MnPt3O6 (space group Cmmm) / mBEEF (remark: not the ground state) / total spin moment 5.00 μB/formula unit
Y3Pd4Si4 (space group Immm) / r2SCAN / magnetic moment 0.00 μB/formula unit
HfTa3WB5O20 (space group I41md) / HSE06 / total spin moment 0.00 μB/formula unit
CuInSe2 (space group C2/m) / r²SCAN+rVV10 / net moment 0.00 μB/formula unit
ZrMnSi2 (space group Immm) / r2SCAN / magnetic moment 0.00 μB per formula unit
FeCoNi (space group P3m1) / PBEsol (remark: another spin order may be lower) / total spin moment 4.60 μB per formula unit
CaCoTeO5 (space group C2/c) / PBEsol (remark: other calculations of this phase find no net moment) / net magnetic moment 3.01 μB per formula unit
BaRhSiO6 (space group P312) / HSE12s (remark: another spin order may be lower) / total spin moment 3.00 μB/formula unit
La3Pd2Cu3 (space group Cmcm) / r²SCAN+rVV10 / net moment 0.00 μB/formula unit
LiSc2InS4 (space group R-3m) / r2SCAN / total magnetic moment 0.00 μB per formula unit
Hf3Ti2Sb3 (space group P63/mcm) / r2SCAN / magnetic moment 0.00 μB/formula unit
CaZrN2 (space group R-3m) / r²SCANh / magnetic moment 0.00 μB per formula unit
Zn2(HCO2)3(OH) (space group P1) / r2SCAN / net magnetisation per formula unit 0.00 μB
WO3 (space group Cmcm) / r²SCAN+rVV10 / net magnetisation per formula unit 0.00 μB
TlPbBi2NiNb3O13 (space group P1) / r2SCAN / total magnetic moment per formula unit 0.00 μB
CaMg6Gd (space group P-6m2) / mBEEF (remark: another spin order may be lower) / net magnetisation per formula unit 8.29 μB
Li14Mn2O9 (space group P-3) / PBEsol+U (remark: another spin order may be lower) / total magnetic moment 10.0 μB per formula unit
Y3Mn3Zn2N2 (space group R-3m) / r2SCAN (remark: another spin order may be lower) / magnetic moment 10.71 μB per formula unit
Zn4In15GaO4N16 (space group P1) / r²SCAN+rVV10 / total spin moment 0.00 μB/formula unit
4H-PbI2 (space group P63mc) / optB86b-vdW / net moment per formula unit 0.00 μB
CsMnBr3 (space group P6_3/mmc) / r2SCAN (remark: in its own antiferromagnetic order) / magnetic moment 0.00 μB per formula unit
Hf2VNi2Pd2As4 (space group Pm) / r2SCAN / net moment 0.00 μB/formula unit
Cu6Al7GeO15(OH) (space group Pm) / r²SCAN+U+rVV10 / total magnetic moment per formula unit 0.00 μB
CuPd3O4 (space group Pmna) / r²SCAN+U / net moment per formula unit 0.00 μB
Nb3Mn2Si3 (space group Cmcm) / r2SCAN / net moment 0.00 μB/formula unit
AuW23N48 (space group P1) / r2SCAN (remark: the magnetic order is undecided) / net magnetisation per formula unit 3.00 μB
ScHfNb2C4 (space group R3m) / r2SCAN / total magnetic moment 0.00 μB per formula unit
MgRh7H2 (space group Fm-3m) / r2SCAN / net moment 0.00 μB/formula unit
Sr2MgTeO6 (space group C2/m) / HSE06 / total magnetic moment 0.00 μB/formula unit
Bi2SeS2 (space group R-3m) / HSE06+D3 / net magnetic moment 0.00 μB per formula unit
Na3NbO4 (space group C2/m) / r2SCAN / total spin moment per formula unit 0.00 μB
CsFe2P2 (space group I4/mmm) / PBE / total magnetic moment 0.00 μB per formula unit